r2SCAN run on Hf2Co3Ir [R-3m] finished: average spin moment per Co atom including induced moments = 1.35 μ_B
PBEsol run on HfPtPdCu intermetallic [No. 119], biaxial ε∥ = +2.4%, (001) plane finished: volume = 15 Å^3/atom
r2SCAN run on Zr5Pd intermetallic [No. 65] finished: width of the hyperbolic region = 0.00 eV, mean interband ε″ (800–2500 nm) = 56
r2SCAN run on Pd2Ag2Al [I4/mmm], +4.5% shear strain between [100] and [001] (remark: without LO-TO splitting) finished: highest-frequency Γ mode without LO–TO splitting = 337 cm⁻¹
r2SCAN run on Sc3MgAl intermetallic [No. 63] finished: ⟨q_Bader⟩(Sc) = 0.97 e, ⟨q_Bader⟩(Mg) = 0.53 e, ⟨q_Bader⟩(Al) = -3.08 e
HSE06 run on K2ZnGeCl6 [R3], +3% biaxial strain in the (10-10) plane finished: c lattice constant = 22.98 Å, ρ = 2.027 g/cm^3, mean nearest-neighbour distance = 2.461 Å, shortest center-to-vertex distance in the Zn coordination polyhedron = 2.192 Å, d_max from Zn to its first coordination shell = 2.195 Å, strain perpendicular to the (10-10) plane = -2.921 %
r2SCAN+rVV10 run on C13H17BrClNO2 [No. 4] finished: average Bader volume per C atom = 8.1 Å3, average Bader volume per H atom = 6.4 Å3, average Bader volume per O atom = 13.3 Å3, average Bader volume per N atom = 22.2 Å3, average Bader volume per Br atom = 38.7 Å3, average Bader volume per Cl atom = 29.5 Å3
HSE06+D3(BJ) run on Er1 I1 Se1 [No. 59], biaxial ε∥ = +0.5%, (001) plane (remark: not the ground state) finished: max. atomic spin moment ms = 2.999 μ_B
PBEsol run on Sc2S3 (scandium sulfide) [No. 70], Pt replacing Sc (PtSc) (site 1 of 2), sublattice concentration 1/16 finished: substitutional energy = 5.2 eV
r2SCAN+rVV10 run on ordered Ba0.75Sr0.25S(1 1 1) surface [No. 123], BaS termination above SrS, from the bulk band edges finished: surface electron affinity = 2.1 eV
HSE06 run on Hf3Zr2C3N2 [Cm] finished: density of states within about 0.4 eV of the Fermi energy = 0.183 states/eV per atom
r2SCAN run on FeNi intermetallic [No. 8] finished: minimum Fe–Ni interatomic distance = 2.44 Å